DFT-r2SCAN run on hexagonal La3CuSnS7 (P63) finished: splitting of the top two valence bands = 0.00 eV
DFT-r2SCAN run on rhombohedral KLu(SO4)2 (R-3) finished: splitting of the top two valence bands = 0.00 eV
DFT-r2SCAN run on monoclinic BaAl2P2 (P21/c) finished: splitting of the top two valence bands = 0.20 eV
DFT-r2SCAN run on RaZn(CO3)F2 (P63/m) finished: splitting of the top two valence bands = 0.00 eV